Calculated properties

When BiNb2O6 (Pnma, #62) is calculated with r²SCAN, the density is 6.95 g/cm³, the energy above competing phases is 92 meV/atom, the cohesive energy is 6.01 eV/atom and the states at Fermi level is 0.15 per eV per atom.
We ran GGA-PBEsol on LaAu2ZnGe (I-4m2) and found that its lowest optical phonon at the zone centre (negative if imaginary) is 37.15 cm⁻¹.
When Sc6Mg5Bi (Cmmm) is calculated with r²SCAN, the states at the Fermi level is 0.75 per eV per atom.
When ordered Cd0.5Hg0.25Mg0.25Te (Cm, #8) is calculated with GGA-PBEsol, the calculated smallest direct gap is 0.517 eV.
We ran PET-OMAD-S (machine-learned potential) on GeN (Pnnm) and found that its volume is 15 Å³/atom.
When Sb2Se2Te (R3m, #160) is calculated with HISS, the calculated smallest direct gap is 0.684 eV.
When Mg6PtSn2 (Immm, #71) is calculated with r²SCAN, the elastic constant (C44) is 14.7 GPa, the elastic constant (C55) is 17.7 GPa and the elastic constant (C66) is 21.2 GPa.
When Sr2NbWN5 (Cmc2_1, #36) (T/K = 300) is calculated with r²SCAN, the frequency below which heat is carried in 100 nm grains (50%) is 81 cm-1 and the frequency below which heat is carried in 100 nm grains (90%) is 190 cm-1.